Simulation summary

GaPAs (As content 25%) in P6$_3$mc, configurationally random alloy by hybrid DFT (HSE06) → gaps to the conduction edge at other points (near k = (0.45, 0, 0.33)) 2.07 eV, gaps to the conduction edge at other points (M) 2.12 eV
Zn$_{0.75}$Mg$_{0.25}$GeAs$_2$ in I-42d, configurationally random alloy by hybrid DFT (HSE06) → gaps to the conduction edge at other points (zone-boundary point k = (0.5, 0.5, 0)) 1.43 eV
TeS (S content 6.7%) in P3$_1$21, configurationally random alloy by hybrid DFT (HSE06) → gaps to the conduction edge at other points (A) 0.96 eV, gaps to the conduction edge at other points (near k = (0.04, 0.22, 0.25)) 1.05 eV
In0.25Ga0.75Se in R3m, random alloy by hybrid DFT (HSE06) → gaps to the conduction edge at other points (zone-boundary point k = (0.5, 0, 0.5)) 1.89 eV, gaps to the conduction edge at other points (zone-boundary point k = (0, 0.5, 1)) 1.93 eV